crystal  space group  system  method  remark  result
(001)-oriented C₁₂H₈MnN₄S₂ surface  C2/c  top layer S, then C and H, from the bulk band edges  hybrid DFT (HSE06)  -  CBM depth below vacuum 3.91 eV
K₆IBr₅  C2/m  -  r2SCAN+rVV10  without LO-TO splitting  top zone-centre optical mode 150 cm⁻¹
Ag2PdPt3S8  P2/m  -  r2SCAN+rVV10  -  average volume per atom 19.2 Å^3/atom
CmHCl₂  R3m  -  r2SCAN+rVV10 shifted to the HSE06 gap  -  threshold energy for direct absorption of 1 per micrometer 5.01 eV; computed excess of the optical onset over the energy gap 0.03 eV; threshold energy for direct absorption of 10 per micrometer 5.08 eV; absorption coefficient at 589 nm from direct transitions 0.00 per μm; ideal solar conversion efficiency of a 0.5 micron thick PV cell without phonon-assisted absorption 0.0 %
Y₂Pd₇Al₁₂  P6̄  -  r2SCAN, from the Fermi surface  -  direction-averaged plasma frequency 3.46 eV
LaCrS₃  Pnma  -  DFT (r2SCAN)  -  computed VBM–CBM gap 0.69 eV
FeAlSi2  Cmcm  -  TPSS  doubtful: it includes the strain energy of another functional's geometry  formation energy -0.34 eV atom⁻¹
LiAuGa₂Te₄  I4̄2m  -  r2SCAN+rVV10  -  formation energy -0.45 eV atom⁻¹
tantalum diantimonide  C2/m  -  HSE06 with spin–orbit coupling  -  intrinsic carrier density at 300 K 1.4e+20 cm^-3; intrinsic carrier density at 600 K 1.8e+20 cm^-3; intrinsic carrier density at 900 K 2.4e+20 cm^-3
C18H14N2  Pc  -  r2SCAN+rVV10  -  conduction-band effective mass along c 2.1 m_0; m_e*[010] 2.3 m_0
LaSiTe₃  P2₁/c  -  r2SCAN and r2SCAN+rVV10  -  largest ω_LO among the polar modes 386 cm⁻¹
Mg₂ZnP₂  P3m1  hydrogen interstitial, in the growth limit that most favours this defect  r2SCAN with HSE06 band edges  -  formation energy at the VBM for charge state +1 0.66 eV; formation energy at the VBM for charge state -1 2.86 eV
Ba₂VOF₆  Cc  -  r2SCAN+U  -  bulk modulus 63 GPa
orthorhombic germanium disulfide  Fdd2  -  r2SCAN+rVV10  -  percentage change in lattice constant a for a volume change of 1% 0.06; Δb/b (%) per 1% ΔV/V 0.19; axial strain ε_c (%) at a volume strain of 1% 0.75
CoZn  P4/mmm  -  DFT (r2SCAN)  -  net magnetization 0.00 μ_B/atom
Hf(101̄0) [P6₃/mmc]/BN(0001) [P6₃/mmc] junction  -  -  r2SCAN+rVV10  -  d_min (film–substrate) 2.36 Å; interface dipole Δ 0.921 eV